Simulation summary

| Crystal | Space group | Case | Method | Resistivity change with the assumed scattering rate scaled by 0.1 [%] | S²σ (paramagnetic, DMFT, T = 600 K) [μW/(cm K²)] | κe(600 K) from paramagnetic DMFT [W m⁻¹ K⁻¹] |
|---|---|---|---|---|---|---|
| Tb₂Fe₃Al | R3̄m | j: 1.1, double counting: fixed, bands: r2scan, kelvin: 600 | r2SCAN+DMFT at 600 K with J = 1.1 eV and a fixed double counting | 9 | 0.1 | 12.2 |